DFT results

We ran DFT-HSE06 on RbCdInI₄Br₂ (space group C2, no. 5) and found that its cell volume is 779.2 Å³ and its number of atoms in the cell is 18.
We ran DFT-PBEsol on MnCo (space group Pmma, no. 51) and found that its cell volume is 39.98 Å³, its number of formula units Z is 2 and its volume per atom is 9.995 Å³.